DFT results

Q: What does r²SCAN give for tetragonal MnFe₄Pt₁₅ (P4/mmm) (remark: other calculations of this phase find no net moment)?
A: The net moment per formula unit is 23.79 μB.

Q: What does r2SCAN+rVV10 give for rhombohedral LiPbCl₃ (R3c)?
A: The total spin moment is 0.00 μB per formula unit.

Q: What does GGA-PBE give for orthorhombic Fe₅Ni₃ (Cmmm)?
A: The net magnetic moment is 15.06 μB/formula unit.

Task: estimate the r2SCAN+U+rVV10 result for orthorhombic TiBr₂F (Immm).
Answer: magnetic moment per formula unit 0.00 μB

Task: estimate the r2SCAN+rVV10 result for triclinic CsLiNpBr₅ (P1̄).
Answer: net moment per formula unit 4.0 μB

Task: estimate the r²SCAN result for L21 Rh₂MnSi.
Answer: magnetic moment 5.0 μB per formula unit

Task: estimate the r²SCAN result for LiMg2RhF8 (P-421m).
Answer: magnetic moment 0.00 μB per formula unit

Q: What does r²SCAN give for tetragonal Ca₂VNbO₆ (P4/mmm) (remark: another spin order may be lower)?
A: The net moment per formula unit is 1.84 μB.

Task: estimate the r2SCAN+U result for Ca2MnTiO6 (P21/c).
Answer: net magnetic moment 0.00 μB per formula unit

Task: estimate the r²SCAN result for monoclinic Nb₅N₄ (Pm).
Answer: magnetic moment 0.00 μB/formula unit

Task: estimate the r²SCAN result for cubic Li₂MgCl₄ (Fd3̄m).
Answer: net magnetic moment per f.u. 0.00 μB

Task: estimate the r²SCAN result for cubic LiSiB (F4̄3m).
Answer: total spin moment 0.00 μB/formula unit